When LaCuIrGe2 in I-4m2 is calculated with SevenNet-0 (machine-learned potential), the unit cell volume (Z = 2) is 190.1 Å³ and the volume per atom is 19.01 Å³.

When Ba2Cu3AmO6 in P4/mmm is calculated with r2SCAN+U, the unit cell volume is 179.9 Å³ and the number of formula units Z is 1.

When tetragonal CuInO2 (copper indium oxide) in P4mm is calculated with MACE-MPA-0 (machine-learned potential), the unit cell volume is 53.76 Å³ and the number of formula units Z is 1.

When rock-salt YSb in Fm-3m is calculated with r2SCAN+SOC, the unit cell volume is 239.6 Å³ and the number of atoms in the cell is 8.

We ran MACE-MPA-0 (machine-learned potential) on cubic MgPd2Ag intermetallic in F-43m and found that its unit cell volume is 265.0 Å³ and its number of formula units Z is 4.

When orthorhombic VCrB2 (vanadium chromium boride) in Amm2 is calculated with GAM, the unit cell volume (Z = 2) is 66.47 Å³ and the volume per atom is 8.309 Å³.

When tetragonal LiTl4Cl5 (lithium thallium chloride) in P4/m is calculated with r2SCAN+rVV10, the unit cell volume is 264.9 Å³, the number of atoms in the cell is 10 and the volume per atom is 26.49 Å³.

When trigonal Mg2Y3In intermetallic in P-3m1 is calculated with r2SCAN, the unit cell volume is 162.1 Å³, the number of formula units Z is 1 and the volume per atom is 27.01 Å³.